Calculated properties

| crystal | symmetry | theory | remark | result |
|---|---|---|---|---|
| GaCoV<sub>2</sub> | Ama2, No. 40 | MACE-MPA-0 (machine-learned potential) | - | unit-cell volume 201.9 Å³; number of atoms in the cell 16 |
| AgNbO<sub>3</sub> (silver niobium oxide) | R-3c, No. 167 | r2SCAN | - | volume of the unit cell (hexagonal axes) 363.7 Å³; number of formula units Z 6 |
| MoRuSi<sub>4</sub>C<sub>6</sub> | P3m1, No. 156 | HISS | - | volume of the conventional unit cell 129.9 Å³; number of formula units Z 1 |
| Ge<sub>12</sub>Si<sub>12</sub>O<sub>47</sub>Te | P1, No. 1 | r2SCAN | - | unit cell volume 975.6 Å³; number of atoms in the cell 72 |
| Ni<sub>3</sub>V<sub>2</sub>O<sub>8</sub> (nickel orthovanadate) | R-3m, No. 166 | r2SCAN+U | - | unit cell volume (hexagonal axes) 416.1 Å³; number of atoms in the cell 39; volume per atom 10.67 Å³ |
| Al<sub>4</sub>Ga<sub>4</sub>Te<sub>3</sub>SeS<sub>4</sub> | P3m1, No. 156 | HSE06+D3 | - | volume of the unit cell 414.2 Å³; number of formula units Z 1; volume per atom 25.89 Å³ |
| Pb<sub>2</sub>Cd<sub>2</sub>Rb<sub>3</sub>Cs | Pm, No. 6 | PET-OMat-S (machine-learned potential) | - | unit-cell volume 372.5 Å³; number of atoms in the cell 8; volume per atom 46.56 Å³ |
| Ba2HfMnO6 | P4/mmm, No. 123 | PBE | not the ground state | unit cell volume 134.7 Å³; number of formula units Z 1 |
| Co<sub>4</sub>Y<sub>2</sub>SiGeAs<sub>2</sub> | Amm2, No. 38 | r2SCAN+rVV10 | - | conventional cell volume (20 atoms) 304.9 Å³; volume per atom 15.24 Å³ |
| BiCaTlO<sub>4</sub> | Imma, No. 74 | r2SCAN | - | unit cell volume 464.2 Å³; number of formula units Z 4 |
| CdAg<sub>2</sub>GeS<sub>4</sub> | Pna2<sub>1</sub>, No. 33 | r2SCAN+rVV10 | - | unit cell volume 725.4 Å³; number of atoms in the cell 32; volume per atom 22.67 Å³ |
| SnPd<sub>2</sub>Mg<sub>2</sub>Sr<sub>2</sub>Ge<sub>3</sub> | C2, No. 5 | HISS | - | unit cell volume 436.5 Å³; number of formula units Z 2 |
| SrLiAs | Pnma, No. 62 | r2SCAN | - | unit-cell volume (Z = 4) 278.4 Å³; volume per atom 23.20 Å³ |
| CoFe<sub>5</sub> | P-3m1, No. 164 | r2SCAN | - | volume of the conventional unit cell (6 atoms) 69.30 Å³ |
| PbGe<sub>7</sub> | Pmm2, No. 25 | GFN1-xTB (tight binding) | - | unit cell volume (8 atoms) 209.0 Å³ |
| Mg6In8Ga | R-3 | PBEsol | - | unit cell volume (hexagonal axes, 45 atoms) 1058 Å³ |